First-principles data

With r²SCAN, we obtain for AgCu$_2$TaSe$_4$ [P$\bar{4}$2m, no. 111] (temperature: 300) a κ$_L$ along c at 300 K (r2SCAN-BTE) of 2.81 W/mK.
With r²SCAN, we obtain for CuAlSeS [Cc, no. 9] (temperature: 300) a κ$_L$ along c at 300 K (r2SCAN-BTE) of 6.58 W/mK.
With r²SCAN, we obtain for spinel MgAl$_2$S$_4$ (temperature: 300) a κ$_L$ along c at 300 K (r2SCAN-BTE) of 10.58 W/mK.
With r²SCAN, we obtain for Be4TeO7 [P63mc] (temperature: 300) a κ$_L$ along c at 300 K (r2SCAN-BTE) of 51.05 W/mK.
Calculations on Hf$_4$Zr$_6$Co$_9$AuSn$_2$Bi$_8$ [P$\bar{4}$, no. 81] (temperature: 300) with r²SCAN yield a κ$_L$ along c at 300 K (r2SCAN-BTE) of 8.51 W/mK.
With r²SCAN, we obtain for ReAlGe [I4mm, no. 107] (temperature: 300) a κ$_L$ along c at 300 K (r2SCAN-BTE) of 18.18 W/mK and a lattice thermal conductivity enhancement on isotopic purification at 300 K (r2SCAN) of 3.0 %.
With r²SCAN, we obtain for MgZrO3 [R-3] (temperature: 300) a κ$_L$ along c at 300 K (r2SCAN-BTE) of 9.26 W/mK.
Calculations on K$_2$NaAl$_3$Sn$_{15}$ [P1, no. 1] (temperature: 300) with r2SCAN+rVV10 yield a κ$_L$ along c at 300 K (r2SCAN-BTE) of 0.60 W/mK.